Simulation summary

[r²SCAN] Li2Ca4Si4O13 in P-1: energy above the convex hull = 4 meV/atom, cohesive energy = 6.06 eV atom⁻¹, density ρ = 2.90 g/cm³